Ba₂Mn₂S₅ (#123) / DFT-r2SCAN / conventional cell volume: 216.8 Å³ / number of atoms in the cell: 9 / volume per atom: 24.09 Å³
CsK3Cl4 (R-3m) / DFT-PBE / unit cell volume (hexagonal axes): 837.1 Å³ / number of atoms in the cell: 24
MnNb2Te6 (C2/m) / r2SCAN+rVV10 / conventional cell volume (18 atoms): 479.9 Å³
manganous fluoride (#137) / r2SCAN+U / unit cell volume (Z = 2): 70.26 Å³ / volume per atom: 11.71 Å³
Sc₄Mg₅Ag (#123) / DFT-r2SCAN / volume of the unit cell (Z = 1): 222.0 Å³
SrCaGeO₄ (#63) / DFT-PBEsol (remark: doubtful: it relaxed to a cell whose proportions differ from the given one's by over 8%) / volume of the conventional unit cell: 344.6 Å³ / number of atoms in the cell: 28 / volume per atom: 12.31 Å³
Ge₃C (#156) / PET-MAD-S 1.6 (machine-learned potential) / conventional cell volume (8 atoms): 136.6 Å³
Y2PtSi2 (C2/m) / DFT-r2SCAN / cell volume: 399.6 Å³ / number of atoms in the cell: 20 / volume per atom: 19.98 Å³
ordered Ge₀.₅Si₀.₅O₂ (#216) / rigid-ion Morse (force field) / conventional cell volume: 452.7 Å³ / number of atoms in the cell: 24
TiAl2NbCo8 (P3m1) / DFT-PBEsol / unit cell volume: 140.5 Å³ / number of atoms in the cell: 12 / volume per atom: 11.71 Å³
Y₃Ge₂ (#127) / DFT-r2SCAN / unit cell volume (Z = 2): 245.0 Å³
Zr2MnFeRu4 (I4/mmm) / PET-OMat-S (machine-learned potential) / volume of the conventional unit cell (16 atoms): 247.6 Å³
YPdGaO₄ (#107) / DFT-PBE / volume of the unit cell (Z = 2): 190.8 Å³
lithium borofluoride (#63) / DFT-r2SCAN / unit-cell volume: 240.2 Å³ / number of formula units Z: 4 / volume per atom: 10.01 Å³
BaCdCu2Zn (I-4m2) / DFT-PBEsol (remark: doubtful: it relaxed to a cell whose proportions differ from the given one's by over 8%) / cell volume V (10 atoms): 208.3 Å³ / volume per atom: 20.83 Å³
CaInI3 (Cmcm) / DFT-r2SCAN / unit cell volume: 804.7 Å³ / number of formula units Z: 4 / volume per atom: 40.24 Å³
C54 titanium digermanide (#70) / optB88-vdW / unit-cell volume (24 atoms): 404.3 Å³ / volume per atom: 16.85 Å³
SrHf2O5 (Fddd) / DFT-r2SCAN / unit-cell volume: 1751 Å³ / number of atoms in the cell: 128
W₃N₂ (#166) / DFT-HSE06 / volume of the conventional unit cell (hexagonal axes, 15 atoms): 167.9 Å³
Pd₂Cu₂H (#123) / r2SCAN+rVV10 / volume of the conventional unit cell (Z = 1): 55.15 Å³
KYTe₂ (#166) / DFT-PBEsol / volume of the conventional unit cell (hexagonal axes): 411.0 Å³ / number of atoms in the cell: 12
V₅Co (#65) / DFT-PBEsol / unit cell volume (12 atoms): 147.7 Å³ / volume per atom: 12.31 Å³
Sc₄HfTiIn₆ (#139) / DFT-HSE06 (remark: doubtful) / unit cell volume: 520.6 Å³ / number of formula units Z: 2 / volume per atom: 21.69 Å³
CsScBr₂Cl (#123) / SCAN / cell volume V (5 atoms): 151.6 Å³